Calculated properties

r2SCAN gives cubic AlTcZr2 (space group Fm-3m) a unit-cell volume of 297.1 Å³ and a number of atoms in the cell of 16.
PBEsol predicts that monoclinic ordered Zr0.25Hf0.75Si (space group Pm) has a unit-cell volume (8 atoms) of 135.1 Å³.